DFT results

Bi₂GeZr₅ (Pbam, orthorhombic) | r2SCAN | ρλ along the worst axis 38.2 ×10⁻¹⁶ Ω m²
CaGaNi₂Sc (Imm2, orthorhombic) | r2SCAN | ρλ along the worst axis 24.8 ×10⁻¹⁶ Ω m²
C₅Hf₂WZr₂ (P6₃/mmc, hexagonal) | PBEsol | formation enthalpy -0.8 eV/atom
VMnRhIr (Pmmm) | r2SCAN | μ_0M_s 0.46 T | spin polarization at the Fermi level -31 %
Ba₅P₂Sb₂ (Cc, monoclinic) | r2SCAN (remark: doubtful) | low-frequency dielectric constant 21
GaSc₃Te₆ (Cmc2₁, orthorhombic) | r²SCAN + SOC | energy separation of the spin-split valence bands 1 meV | α (VB spin splitting) 0.13 eV Å | conduction-band spin splitting 3 meV
YNi2Al (P4/mmm) | PBEsol | lowest ω_opt(Γ) (< 0 if imaginary) 129.5 cm⁻¹
Al₃Cu₃Se₈Si (P4̄, tetragonal) | r2SCAN | hole conductivity effective mass (directional harmonic mean) 0.666 mₑ
As₂Sb₄Se₃ (C2/m, monoclinic) | r²SCAN+rVV10 | elastic constant C44 16.5 GPa | elastic constant C55 25.2 GPa | elastic constant C66 36.5 GPa | elastic constant C15 12.0 GPa | elastic constant C25 -1.5 GPa | elastic constant C35 30.2 GPa
O₁₀Sc₂Se₃ (P2₁/c, monoclinic), F atom occupying an O lattice site (FO), site 4e at 0.23 0.53 0.48 | HSE06 | (+/0) level relative to the valence band maximum 2.81 eV | (+/0) level's depth below the conduction band minimum 2.85 eV | (0/−) level relative to the valence band maximum 3.43 eV | (0/−) level's depth below the conduction band minimum 2.23 eV
HoPt₃ (Pm3̄m, cubic) | PET-OMat (a learned potential that was trained on PBE), at its own relaxed structure and not DFT's | formation enthalpy -1.0 eV/atom
PdAu2Sb4 (C2/m) | r2SCAN | width of the hyperbolic region 0.00 eV | interband ε_2 averaged over 800–2500 nm 55
BiDy₃O₇ (Cmcm, orthorhombic) | HSE06 (remark: 4f levels left out) | computed electronic band gap 2.7 eV
AlN (F-43m) | r2SCAN | α_e 0.750 | electron polaron stabilization energy 86 meV | electron polaron mass 0.43 mₑ | Fröhlich electron-phonon coupling parameter for holes 1.74 | hole polaron binding energy 202 meV | polaron mass for holes 2.3 mₑ
BaCs₂NpO₅ (Immm, orthorhombic) | r²SCAN+U | occupation n_5f per Np atom 3.6 | DOS-weighted average of E − E_VBM over occupied Np 5f states -1.17 eV | occupation n_2p per O atom 4.8 | DOS-weighted average of E − E_VBM over occupied O 2p states -1.78 eV
Mn2SiF8 (C2/m) | r²SCAN+U | paramagnetic Curie–Weiss temperature -20 K
amorphous Ti64Si36 oxide | r²SCAN+rVV10 (remark: a learned potential made the glass) | site-averaged O Born charge -2.21 e | site-averaged Si Born charge 3.93 e | site-averaged Ti Born charge 4.72 e
C₂₂H₁₈CuLu₂N₂O₁₈ (P1̄, triclinic) | r²SCAN+rVV10 | E_hull 154 meV/atom | cohesive energy 5.40 eV/atom | crystal density 2.70 g/cm^3
NiPd₂Ta (P4/mmm, tetragonal), -3.6% biaxial strain in the (001) plane | PBEsol | lowest ω_opt(Γ) (< 0 if imaginary) 103.2 cm⁻¹
Bi6ZnO7(PO4)2 (C2), interstitial Bi, in the growth that favours it most | r²SCAN with HSE06 band edges (remark: further charges may be stable) | defect formation energy with E_F halfway between the VBM and CBM 1.67 eV
FeGeO₆Sb (P4₂nm, tetragonal) | HSE06 | max. abs. magnetic moment per Fe atom (within atomic spheres) 4.07 μB
Al₃Y₄Zn (P4/mmm, tetragonal) | r2SCAN | reflectivity at 450 nm 57 % | reflectivity at 550 nm 59 % | reflectivity at 633 nm 62 % | reflectivity at 650 nm 61 %
Cs2CoCl4 (Pnma) | r²SCAN+U+rVV10 | effective mass of holes in the b direction 8.0 mₑ | hole effective mass along [100] 10 mₑ
AuSe₅Y₇ (Cmcm, orthorhombic) | r²SCAN+rVV10 | shortest Y–Se distance 2.80 Å | shortest Y–Au distance 2.96 Å